K3(SeO4)F in I4/mcm, substitutional Cl on the O site
functional: DFT-HSE06
charge-state transition level (+/0) referenced to the VBM: 2.90 eV
charge-state transition level (+/0) under the CBM: 3.31 eV
charge-state transition level (0/−) referenced to the VBM: 3.35 eV
charge-state transition level (0/−) under the CBM: 2.86 eV

tetragonal BiOCl, substitutional Se on the Cl site
functional: r²SCAN+rVV10 with HSE06 band edges
charge-state transition level (3+/2+) referenced to the VBM: 0.56 eV
charge-state transition level (3+/2+) under the CBM: 3.02 eV
charge-state transition level (2+/+) referenced to the VBM: 0.77 eV
charge-state transition level (2+/+) under the CBM: 2.81 eV
charge-state transition level (+/0) referenced to the VBM: 1.17 eV
charge-state transition level (+/0) under the CBM: 2.41 eV

LaAgOS in P4/nmm, substitutional N on the O site
functional: DD-RSH-CAM
remark: The perfect crystal gains by a distortion that a defect or a carrier set off in another calculation, so it is probably unstable at 0 K, and these numbers are for the undistorted form
charge-state transition level (0/−) referenced to the VBM: 0.90 eV
charge-state transition level (0/−) under the CBM: 1.91 eV

ordered Cd0.5Zn0.5Te in P-4m2, substitutional Li on the Zn site
functional: DFT-HSE06
charge-state transition level (0/−) referenced to the VBM: 0.06 eV
charge-state transition level (0/−) under the CBM: 1.76 eV

Li3NbO4 in P2/c, W on Nb's site
functional: DFT-HSE06
charge-state transition level (+/0) referenced to the VBM: 4.21 eV
charge-state transition level (+/0) under the CBM: 1.27 eV

beta-Ga2O3 in C2/m, complex formed by substitutional N on the O site and substitutional Zn on the Ga site
functional: DFT-r2SCAN
remark: N_O–Zn_Ga(+1) is lower with its parts further apart; N_O–Zn_Ga(+1) has rearranged away from the named sites; the host may rearrange around N_O–Zn_Ga(+1)
charge-state transition level (2+/+) referenced to the VBM: 0.80 eV
charge-state transition level (+/0) referenced to the VBM: 0.64 eV

defect chalcopyrite ZnGa2Te4 in I-4, Zn antisite on the Ga site, on the 2c site with fractional coordinates (0, 0.5, 0.25)
functional: r²SCAN+rVV10 with HSE06 band edges
charge-state transition level (0/−) referenced to the VBM: 0.05 eV
charge-state transition level (0/−) under the CBM: 1.76 eV

K2Si2O5 in Cc, H at an interstitial site
functional: DFT-HSE06
charge-state transition level (+/−) referenced to the VBM: 4.51 eV
charge-state transition level (+/−) under the CBM: 1.66 eV

zinc-blende Si0.5Ge0.5, complex formed by substitutional B on the Ge site and a Ge vacancy, long-range-ordered alloy
functional: DFT-HSE06
remark: B_Ge–v_Ge(+1) can rearrange into a lower defect; B_Ge–v_Ge(0) can rearrange into a lower defect; at or just beyond a band edge in HSE06
charge-state transition level (+/0) referenced to the VBM: 0.00 eV
charge-state transition level (+/0) under the CBM: 1.10 eV

KPO3 in P21/c, O vacancy, site 4e at 0.27 0.55 0.03
functional: DFT-HSE06
remark: further charges may be stable
charge-state transition level (2+/0) referenced to the VBM: 2.88 eV
charge-state transition level (2+/0) under the CBM: 4.16 eV

Ti–O glass (33.3 at.% Ti and 66.7 at.% O), Co at an interstitial site, site average
functional: DFT-HSE06
remark: this method failed its lab check; a learned potential made the glass
charge-state transition level (3+/2+) referenced to the VBM: 1.41 eV
charge-state transition level (3+/2+) under the CBM: 2.83 eV
charge-state transition level (2+/+) referenced to the VBM: 3.55 eV
charge-state transition level (2+/+) under the CBM: 0.70 eV

AlN, complex formed by substitutional S on the N site and substitutional Zn on the Al site
functional: DFT-HSE06
charge-state transition level (+/0) referenced to the VBM: 0.33 eV
charge-state transition level (+/0) under the CBM: 5.26 eV